[r²SCAN] Ti3Mn3GaGe2 (P-62m): unit cell volume (Z = 1) = 137.2 Å³
[HSE] Sr2MnO3F (P4/nmm): conventional cell volume = 192.2 Å³, number of atoms in the cell = 14
[r²SCAN+U] CuMgV2O6 (C2): unit cell volume = 864.8 Å³, number of atoms in the cell = 80
[r²SCAN] BiRhWO6 (P3): volume of the unit cell = 117.5 Å³, number of atoms in the cell = 9
[r²SCAN] AlInBi4Se8 (P2/m): unit cell volume (14 atoms) = 386.0 Å³
[PET-OMat-S (machine-learned potential)] BeHg3Te4 (I-42m): volume of the conventional unit cell (Z = 2) = 522.6 Å³, volume per atom = 32.66 Å³
[r²SCAN] AlB4N5 (I-4m2): conventional cell volume (20 atoms) = 133.9 Å³
[rVV10] ScPbPI2 (P-6m2): cell volume = 195.2 Å³, number of atoms in the cell = 5, volume per atom = 39.03 Å³
[Stillinger-Weber (force field)] 18R-zinc(II) sulfide: volume of the unit cell (hexagonal axes, 36 atoms) = 710.9 Å³
[OFR2] Hg3ZnS2Te2 (Pmm2): unit-cell volume = 225.8 Å³, number of atoms in the cell = 8
[r²SCAN] IrRhZnAl (F-43m): cell volume (16 atoms) = 213.3 Å³
[r²SCAN] Ni7Ge3 (C2/m): unit-cell volume (Z = 2) = 226.4 Å³
[r²SCAN] Y12Cr5C15 (P-62m): conventional cell volume (32 atoms) = 487.0 Å³, volume per atom = 15.22 Å³
[r²SCAN] Mg3Rh3CuZn2 (P-62m): conventional cell volume (Z = 1) = 129.6 Å³
[r²SCAN+U] KLaPuCl6 (P-31c): unit cell volume (18 atoms) = 620.5 Å³
[r²SCAN] kesterite Ag2ZnSiSe4: cell volume V (Z = 2) = 386.0 Å³